First-principles data

monoclinic BaSn$_3$S$_4$ (Pm, no. 6), (110) face by DFT (r2SCAN) → surface energy σ 0.34 J/m2
P$\bar{4}$2$_1$c Pd$_4$Se(001)/Fm$\bar{3}$m NdSb(100) junction by r2SCAN+rVV10 → interface separation energy 2.39 J/m2, minimum interfacial distance 2.53 Å, contact potential difference V$_{CPD}$ 0.771 eV
Mg3InSn4 (P4/mmm) by DFT (r2SCAN) → calculated SOC-corrected band gap 0.00 eV
BaGaSn (P3m1) by DFT (r2SCAN) → bandwidth of hyperbolic dispersion 0.00 eV, mean interband ε″ (800–2500 nm) 8.6
monoclinic Cs$_2$Sc$_2$PaTe$_6$ (C2/m, no. 12) by r2SCAN+rVV10 → main component V$_{zz}$ of the EFG tensor at Cs -9.58 ×10²¹ V/m², EFG asymmetry parameter η at the Cs site 0.11, absolute value of eQV_zz/h at the cesium nucleus 0.795 MHz, highest nuclear quadrupole resonance frequency of cesium 0.170 MHz, main component V$_{zz}$ of the EFG tensor at Sc -0.30 ×10²¹ V/m², EFG asymmetry parameter η at the Sc site 0.06
MgTa2O6 (P42/mnm), (100) surface, ending in 3 O over MgTa2 by DFT (r2SCAN) → calculated E$_{gap}$ at the surface 3.40 eV
monoclinic Hf$_3$PTe$_3$ (P2$_1$/m, no. 11) by r2SCAN+D3(BJ)-ATM+SOC → density of states within about 0.4 eV of the Fermi energy 0.350 states/eV per atom
Ni5RuPt6 (Immm) by DFT (r2SCAN) → magnetic moment 0.66 μB/atom
tetragonal Mn$_3$P (I$\bar{4}$, no. 82) by DFT (r2SCAN) → slope of ln(magnetic moment) vs. ln(volume) 1.12, bulk modulus 74.1 GPa
hexagonal LaRhIn (P$\bar{6}$2m, no. 189) by DFT (r2SCAN) → CIELAB lightness L* 78, a* 0.00, b* (CIELAB color) -1, chroma in the CIE L*a*b* colour space 1
trigonal AgNbTeO$_6$ (P$\bar{3}$1c, no. 163), n-type carriers by HSE06 + SOC → S at carrier concentration 1e+18 cm⁻³ and T = 600 K -612 μV K⁻¹, S at carrier concentration 1e+19 cm⁻³ and T = 600 K -414 μV K⁻¹, S at carrier concentration 1e+20 cm⁻³ and T = 600 K -223 μV K⁻¹, S at carrier concentration 1e+21 cm⁻³ and T = 600 K -59 μV K⁻¹
zirconium hafnium silicon oxide glass (Zr$_{0.74}$Hf$_{0.2}$Si$_{0.06}$O$_2$) by r2SCAN+rVV10 (remark: a learned potential made the glass; this method failed its lab check; its conductivities tend to be low) → thermal conductivity at room temperature from Allen-Feldman theory 0.940 W m-1 K-1, thermal diffusivity at room temperature 0.376 mm²/s
La5YN6 (C2/m), holes by r2SCAN + SOC (remark: The undoped crystal's own electrons and holes change the coefficient by 10 μV/K or more up to 10¹⁸ per cm³ at 300 K, up to 10²⁰ at 600 K and up to 10²⁰ at 900 K, and the second set's often at heavier doping and lower temperature too. Those values, of which some even have their sign reversed, hang on the gap, and on giving electrons and holes the same relaxation time. r2SCAN usually makes a gap too narrow. HSE06 gives these bands a gap of 0.74 eV) → (PF/τ)_max (300 K) 23 ×10¹⁰ W/(m K² s), (PF/τ)_max (600 K) 57 ×10¹⁰ W/(m K² s), (PF/τ)_max (900 K) 76 ×10¹⁰ W/(m K² s)
monoclinic PdAuZn$_6$ (C2/m, no. 12) by DFT (r2SCAN) → formation enthalpy -0.22 eV/atom
tetragonal HfTiZnIn (P4mm, no. 99) by DFT (r2SCAN) → real part ε$_1$ of the complex permittivity for 633 nm light 0.15, dielectric loss factor ε″ at 633 nm wavelength 18
monoclinic CsBeUN$_3$ (P2$_1$/m, no. 11) by DFT (r2SCAN) → mean Bader atomic volume of cesium 35.2 Å³, mean Bader atomic volume of beryllium 1.7 Å³, mean Bader atomic volume of uranium 16.0 Å³, mean Bader atomic volume of nitrogen 17.2 Å³
cubic Mg$_3$Pt$_4$B$_3$ (I$\bar{4}$3d, no. 220) by DFT (r2SCAN) → absolute value of eQV_zz/h at the boron nucleus 0.838 MHz, highest nuclear quadrupole resonance frequency of boron 0.419 MHz
triclinic Ca$_2$NbVO$_6$ (P$\bar{1}$, no. 2) by r2SCAN+U → calculated band-gap energy 0.74 eV
In4ClI3 (Cmmm), neutral In vacancy (next to 2 Cl and 4 I), 32-atom cell by DFT-PBEsol (remark: doubtful: the cell's symmetry or starting geometry may have kept it from a lower structure) → calculated largest gap near E$_F$ 0.804 eV, calculated energy gap between occupied and unoccupied states 0.000 eV
Ag3TiSe4 (P-43m) by r2SCAN+rVV10 (remark: metallic, and in good metals electrons carry most of the heat) → K/μ 4.41, speed of longitudinal sound waves 2.53 km/s, transverse elastic wave velocity v$_t$ 1.05 km/s, average sound velocity 1.19 km/s, Debye temperature (Θ$_D$) 115 K, κ$_{min}$ 0.27 W m-1 K-1
P-3m1 Ta2C(01-11) on Pnma BiCuS2(001) by r2SCAN+rVV10 with HSE06 band edges (remark: this method failed a lab check: a barrier's change between two metals on one substrate) → p-SBH 0.93 eV
tetragonal Sc$_2$VAuN (P4/mmm, no. 123) by DFT (r2SCAN) → number of 2p electrons per nitrogen atom in filled states 4.2, centre of gravity of the occupied N 2p states with respect to the Fermi energy -5.04 eV
orthorhombic Ba$_3$Ga$_2$Pb$_2$ (Immm, no. 71) by DFT (r2SCAN) → mean interband ε″ (800–2500 nm) 13
crystalline Ti$_3$YN$_4$/a-Al$_2$O$_3$, with 4.5 interfacial O atoms per nm² by r2SCAN with HSE06 band edges (remark: a learned potential made the glass; doubtful) → p-SBH 3.473 eV